Simulation summary

When SnY₂ in P-62m is calculated with r2SCAN, the formation energy relative to the convex hull is 25 meV/atom, the atomization energy per atom is 4.58 eV atom⁻¹, the density of states at the Fermi level is 0.35 per eV per atom, the bare electronic specific heat coefficient γ is 2.49 mJ/(mol K²), the mass per unit volume is 5.59 g/cc and the spin-orbit-corrected formation energy per atom is -0.746 eV atom⁻¹. When SSe₂Zr₂ in C2/m is calculated with r2SCAN, the formation energy relative to the convex hull is 20 meV/atom, the atomization energy per atom is 5.55 eV atom⁻¹, the density of states at the Fermi level is 0.50 per eV per atom, the bare electronic specific heat coefficient γ is 5.90 mJ/(mol K²) and the mass per unit volume is 5.56 g/cc. We ran r2SCAN on amorphous Co65Zr15Fe14B6 (remark: a learned potential made the glass) and found that its vibrational entropy S_vib at 300 K is 3.61 k_B per atom and its energy of zero-point motion is 37.5 meV/atom. We ran r2SCAN on F₆HfLi₂ in P-31m and found that its constant-volume heat capacity (Cv, 50 K) is 27.9 J/(mol K), its constant-volume heat capacity (Cv, 100 K) is 81.9 J/(mol K), its constant-volume heat capacity (Cv, 200 K) is 153.9 J/(mol K), its constant-volume heat capacity (Cv, 298 K) is 185.4 J/(mol K), its constant-volume heat capacity (Cv, 600 K) is 213.3 J/(mol K) and its constant-volume heat capacity (Cv, 1000 K) is 220.5 J/(mol K). We ran r2SCAN+U+rVV10 on Br₂Ni in R-3m and found that its vibrational contribution to the entropy at 50 K is 12.9 J/(mol K), its vibrational contribution to the entropy at 100 K is 40.8 J/(mol K), its vibrational contribution to the entropy at 200 K is 83.7 J/(mol K), its vibrational contribution to the entropy at 298 K is 111.6 J/(mol K), its vibrational contribution to the entropy at 600 K is 162.9 J/(mol K) and its vibrational contribution to the entropy at 1000 K is 200.7 J/(mol K). In experiments on it, the standard entropy is 122.4 J/(mol K) (298.15 K). When Co₇Sc₂ in C2/m is calculated with r2SCAN, the formation energy relative to the convex hull is 42 meV/atom, the atomization energy per atom is 4.71 eV atom⁻¹, the density of states at the Fermi level is 0.90 per eV per atom, the bare electronic specific heat coefficient γ is 19.17 mJ/(mol K²) and the mass per unit volume is 7.16 g/cc. When CaN₃Ru in Cmcm is calculated with PBEsol+DMFT, the Sommerfeld parameter γ is 5.860 mJ/(mol K²). When BiMoS in C2/m is calculated with r2SCAN+rVV10, the formation energy relative to the convex hull is 56 meV/atom, the atomization energy per atom is 4.31 eV atom⁻¹, the density of states at the Fermi level is 0.25 per eV per atom, the bare electronic specific heat coefficient γ is 1.77 mJ/(mol K²), the mass per unit volume is 8.51 g/cc and the spin-orbit-corrected formation energy per atom is -0.426 eV atom⁻¹. We ran r2SCAN on Ca₂GaPd₄Sb₃ in P-4m2 and found that its formation energy relative to the convex hull is 55 meV/atom, its atomization energy per atom is 3.87 eV atom⁻¹, its density of states at the Fermi level is 0.48 per eV per atom, its bare electronic specific heat coefficient γ is 11.4 mJ/(mol K²), its mass per unit volume is 7.29 g/cc and its spin-orbit-corrected formation energy per atom is -0.766 eV atom⁻¹. We ran r2SCAN on Rh₆SiV₅ in Immm and found that its formation energy relative to the convex hull is 0.0 meV/atom, its atomization energy per atom is 5.62 eV atom⁻¹, its density of states at the Fermi level is 0.36 per eV per atom, its bare electronic specific heat coefficient γ is 10.2 mJ/(mol K²) and its mass per unit volume is 9.30 g/cc. When Ca2Pd3CuGe4 in P-4m2 is calculated with r2SCAN, the formation energy relative to the convex hull is 49 meV/atom, the atomization energy per atom is 4.19 eV atom⁻¹, the density of states at the Fermi level is 0.44 per eV per atom, the bare electronic specific heat coefficient γ is 10.4 mJ/(mol K²) and the mass per unit volume is 6.76 g/cc. We ran r2SCAN on CaAg2F8 in I422 and found that its constant-volume heat capacity (Cv, 50 K) is 56 J/(mol K), its constant-volume heat capacity (Cv, 100 K) is 124 J/(mol K), its constant-volume heat capacity (Cv, 200 K) is 199 J/(mol K), its constant-volume heat capacity (Cv, 298 K) is 232 J/(mol K), its constant-volume heat capacity (Cv, 600 K) is 262 J/(mol K) and its constant-volume heat capacity (Cv, 1000 K) is 270 J/(mol K). We ran PBEsol+DMFT on TiTa3 in Cmcm and found that its Sommerfeld parameter γ is 18.344 mJ/(mol K²). When CaGe₄Ni₂Y in Amm2 is calculated with r2SCAN, the formation energy relative to the convex hull is 0.0 meV/atom, the atomization energy per atom is 4.54 eV atom⁻¹, the density of states at the Fermi level is 0.34 per eV per atom, the bare electronic specific heat coefficient γ is 6.40 mJ/(mol K²) and the mass per unit volume is 6.23 g/cc. We ran r2SCAN on Sc4FePd in C2/c and found that its formation energy relative to the convex hull is 97 meV/atom, its atomization energy per atom is 4.42 eV atom⁻¹, its density of states at the Fermi level is 0.70 per eV per atom, its bare electronic specific heat coefficient γ is 9.90 mJ/(mol K²) and its mass per unit volume is 4.65 g/cc. When Y3MgRhIr2Sn2 in Amm2 is calculated with r2SCAN, the formation energy relative to the convex hull is 25 meV/atom, the atomization energy per atom is 5.31 eV atom⁻¹, the density of states at the Fermi level is 0.49 per eV per atom, the bare electronic specific heat coefficient γ is 10.44 mJ/(mol K²), the mass per unit volume is 8.94 g/cc and the spin-orbit-corrected formation energy per atom is -0.826 eV atom⁻¹. When Cu₃RhSc₄ in Pmmm is calculated with r2SCAN, the formation energy relative to the convex hull is 8 meV/atom, the atomization energy per atom is 4.62 eV atom⁻¹, the density of states at the Fermi level is 0.69 per eV per atom, the bare electronic specific heat coefficient γ is 13.04 mJ/(mol K²) and the mass per unit volume is 5.83 g/cc. We ran r2SCAN+rVV10 on Te₂Ti in P6₃mc and found that its formation energy relative to the convex hull is 7 meV/atom, its atomization energy per atom is 4.13 eV atom⁻¹, its density of states at the Fermi level is 0.45 per eV per atom, its bare electronic specific heat coefficient γ is 3.18 mJ/(mol K²), its mass per unit volume is 6.03 g/cc and its spin-orbit-corrected formation energy per atom is -0.821 eV atom⁻¹. Experiment gives Te2Ti (P-3m1) a cohesive energy of 3.84 eV per atom (heats of formation), a density of 6.24 g/cm³ and a formation enthalpy of -50.9 kcal/mol. We ran PBEsol+DMFT on TiFe4In in F-43m (+2.4% biaxial strain in the (111) plane, other dimensions held) and found that its Sommerfeld parameter γ is 76.92 mJ/(mol K²). When MgP2 in I4122 is calculated with r2SCAN, the lowest Γ-point phonon frequency excluding acoustic modes (imaginary reported as negative) is 138.6 1/cm, the coefficient of linear expansion at 300 K averaged over the three principal axes is 5.223 10⁻⁶/K, the macroscopic Grüneisen parameter at 300 K is 0.470, the isobaric heat capacity at 300 K is 64.32 J/(mol K) and the entropy at 298.15 K is 72.15 J/(mol K). We ran r2SCAN on PdSbYb in F-43m and found that its formation energy relative to the convex hull is 29 meV/atom, its atomization energy per atom is 3.93 eV atom⁻¹, its density of states at the Fermi level is 2.14 per eV per atom, its bare electronic specific heat coefficient γ is 15.15 mJ/(mol K²), its mass per unit volume is 9.40 g/cc and its spin-orbit-corrected formation energy per atom is -1.063 eV atom⁻¹. Measurements on PdSbYb (F-43m) find a Sommerfeld coefficient of 471 mJ/(mol K²) (heavy-fermion low-temperature C/T). We ran r2SCAN on B₄Mn₂W in Immm and found that its formation energy relative to the convex hull is 37 meV/atom, its atomization energy per atom is 5.99 eV atom⁻¹, its density of states at the Fermi level is 0.30 per eV per atom, its bare electronic specific heat coefficient γ is 4.90 mJ/(mol K²), its mass per unit volume is 9.37 g/cc and its spin-orbit-corrected formation energy per atom is -0.378 eV atom⁻¹. We ran r2SCAN+rVV10 on non-crystalline AlHfOxNy (Al:Hf = 70:30, O:N = 68:32) (remark: a learned potential made the glass) and found that its vibrational entropy S_vib at 300 K is 1.84 k_B per atom and its energy of zero-point motion is 84.0 meV/atom. When Al₂GaRh₃ in P4/mmm is calculated with r2SCAN, the formation energy relative to the convex hull is 0.0 meV/atom, the atomization energy per atom is 5.41 eV atom⁻¹, the density of states at the Fermi level is 0.24 per eV per atom, the bare electronic specific heat coefficient γ is 3.42 mJ/(mol K²) and the mass per unit volume is 9.00 g/cc.